Computed values

| formula | space group | method | result | experiment |
|---|---|---|---|---|
| Mg2PI | R-3m | r2SCAN+rVV10, averaged at 300 K | avg. m_h* 0.87 mₑ | - |
| Si10O19 | P1 | r2SCAN, averaged at 300 K | avg. m_h* 0.88 mₑ | - |
| SrMg2N2 | P6_3/mmc | r2SCAN+rVV10, averaged at 300 K | avg. m_h* 0.82 mₑ | - |
| AlSn2TaO8 | P2 | r2SCAN, averaged at 300 K | avg. m_h* 3.00 mₑ | - |
| Zn4In2O7 | P6_3/mmc | r2SCAN, averaged at 300 K | avg. m_h* 3.68 mₑ | - |
| KCuSn4Te5 | I-4 | r2SCAN, averaged at 300 K | avg. m_h* 0.27 mₑ | - |
| Cs2CuVS4 | Fddd | r2SCAN+rVV10, averaged at 300 K | avg. m_h* 2.27 mₑ | - |
| NaMgAs | Pnma | a calculation of effective masses (r2SCAN on HSE06+D3's structure, without spin-orbit coupling) | avg. m_h* 0.73 mₑ; DOS effective mass of electrons m_de 0.15 mₑ; electron effective mass in the lightest direction 0.15 mₑ; electron effective mass in the heaviest direction 0.16 mₑ; energy of the next band above the CBM at the same k-point, relative to the CBM 0.56 eV; valence-band DOS effective mass 1.46 mₑ | - |
| LaZn3N3 | P6_3/m | a calculation of effective masses (r2SCAN on HSE06's structure, without spin-orbit coupling) | avg. m_h* 0.47 mₑ; DOS effective mass of electrons m_de 0.33 mₑ; electron effective mass in the lightest direction 0.29 mₑ; electron effective mass in the heaviest direction 0.39 mₑ; energy of the next band above the CBM at the same k-point, relative to the CBM 0.63 eV; valence-band DOS effective mass 0.64 mₑ | - |
| HgIn2S4 (mercury indium sulfide) | Fd-3m | a calculation of effective masses (r2SCAN on HSE06's structure, without spin-orbit coupling) | avg. m_h* 1.15 mₑ; DOS effective mass of electrons m_de 0.10 mₑ; electron effective mass in the lightest direction 0.10 mₑ; electron effective mass in the heaviest direction 0.10 mₑ; energy of the next band above the CBM at the same k-point, relative to the CBM 0.76 eV; valence-band DOS effective mass 7.15 mₑ | - |
| Zn2SeS | Cmmm | a calculation of effective masses (r2SCAN on HSE06's structure, without spin-orbit coupling) | avg. m_h* 1.17 mₑ; DOS effective mass of electrons m_de 0.174 mₑ; electron effective mass in the lightest direction 0.165 mₑ; electron effective mass in the heaviest direction 0.187 mₑ; energy of the next band above the CBM at the same k-point, relative to the CBM 1.21 eV; valence-band DOS effective mass 1.607 mₑ | - |
| GaBN2 | I-42d | a calculation of effective masses (r2SCAN on HSE06's structure, without spin-orbit coupling) | avg. m_h* 0.88 mₑ; DOS effective mass of electrons m_de 0.38 mₑ; electron effective mass in the lightest direction 0.33 mₑ; electron effective mass in the heaviest direction 0.51 mₑ; energy of the next band above the CBM at the same k-point, relative to the CBM 1.05 eV; density-of-states mass m_d* for holes calculated with r2SCAN 1.04 mₑ | - |
| NaMgBi | P4/nmm | r2SCAN+rVV10, averaged at 300 K | avg. m_h* 0.37 mₑ | - |
| Ra2ZnN2 | I4/mmm | r2SCAN+rVV10, without spin-orbit coupling, averaged at 300 K | avg. m_h* 0.80 mₑ | - |
| Lu2Si2O7 | C2/m | a calculation of effective masses (r2SCAN on HSE06's structure, without spin-orbit coupling) | avg. m_h* 3.75 mₑ; DOS effective mass of electrons m_de 0.49 mₑ; electron effective mass in the lightest direction 0.47 mₑ; electron effective mass in the heaviest direction 0.51 mₑ; energy of the next band above the CBM at the same k-point, relative to the CBM 1.62 eV; valence-band DOS effective mass 4.69 mₑ | - |
| α-MnTe | P63/mmc | r2SCAN+rVV10, averaged at 300 K | avg. m_h* 0.27 mₑ | hole mass = 0.35 m_e (hexagonal, single crystal, 2.5e+17 carriers per cm³, 100 K, p-type, from thermopower and resistivity) |
| LaTeCl | P4/nmm | r2SCAN+rVV10, averaged at 300 K | avg. m_h* 0.97 mₑ | - |
| NaAlS2 | R-3m | r2SCAN, averaged at 300 K | avg. m_h* 1.18 mₑ | - |
| GaGeSe | P-3m1 | r2SCAN+rVV10, averaged at 300 K | avg. m_h* 0.42 mₑ | - |
| Li3Au(OH)2 | Pmmn | r2SCAN+D4, averaged at 300 K | avg. m_h* 0.54 mₑ | - |
| Li2TlBO3 | Pmmn | r2SCAN, averaged at 300 K | avg. m_h* 0.66 mₑ | - |
| PtGeSe | R3 | r2SCAN+rVV10, averaged at 300 K | avg. m_h* 0.35 mₑ | - |
| ZnGeAsP | Pmc21 | a calculation of effective masses (r2SCAN on HSE06's structure, without spin-orbit coupling) | avg. m_h* 0.35 mₑ; DOS effective mass of electrons m_de 0.37 mₑ; electron effective mass in the lightest direction 0.12 mₑ; electron effective mass in the heaviest direction 0.41 mₑ; energy of the next band above the CBM at the same k-point, relative to the CBM 0.34 eV; valence-band DOS effective mass 0.50 mₑ | - |
| Ca2PCl | R-3m | r2SCAN+rVV10, averaged at 300 K | avg. m_h* 2.01 mₑ | - |
| TlIn3I4 | Pm | r2SCAN, averaged at 300 K | avg. m_h* 0.43 mₑ | - |
| Rb3YP2 | Ibam | r2SCAN, averaged at 300 K | avg. m_h* 1.02 mₑ | - |
| MgCd2TeO6 | P2_1/c | r2SCAN+rVV10, averaged at 300 K | avg. m_h* 2.78 mₑ | - |
| LuAuO2 | R-3m | r2SCAN, averaged at 300 K | avg. m_h* 0.68 mₑ | - |
| BiSCl | Pnma | r2SCAN, averaged at 300 K | avg. m_h* 1.91 mₑ | - |
| RbAgTe | P4/nmm | a calculation of effective masses (r2SCAN on HSE06+D3's structure, without spin-orbit coupling) | avg. m_h* 0.65 mₑ; DOS effective mass of electrons m_de 0.19 mₑ; electron effective mass in the lightest direction 0.19 mₑ; electron effective mass in the heaviest direction 0.21 mₑ; energy of the next band above the CBM at the same k-point, relative to the CBM 0.40 eV; valence-band DOS effective mass 2.45 mₑ | - |
| Cu2NiSiO5 | C2/m | r2SCAN+U, averaged at 300 K | avg. m_h* 2.38 mₑ | - |
| rocksalt barium telluride | Fm-3m | r2SCAN, averaged at 300 K | avg. m_h* 0.66 mₑ | - |